DFT results

At the r²SCAN + SOC level, ruarsite (RuAsS) [P2_1/c] (remark: The undoped crystal's own electrons and holes change the coefficient by 10 μV/K or more up to 10¹⁹ per cm³ at 900 K, and the second set's often at heavier doping and lower temperature too. Those values hang on the gap, and on giving electrons and holes the same relaxation time. r2SCAN usually makes a gap too narrow. HSE06 gives these bands a gap of 1.51 eV) shows a thermopower S (undoped, best-conducting direction, 600 K) of -183 μV/K, a thermopower S (undoped, best-conducting direction, 900 K) of -142 μV/K, a Seebeck coeff. (intrinsic, 2nd most conductive direction, 600 K) of 587 μV/K, a Seebeck coeff. (intrinsic, 2nd most conductive direction, 900 K) of 418 μV/K, an undoped Seebeck coefficient along the third-best conducting direction at 600 K of 13 μV/K and an undoped Seebeck coefficient along the third-best conducting direction at 900 K of -51 μV/K.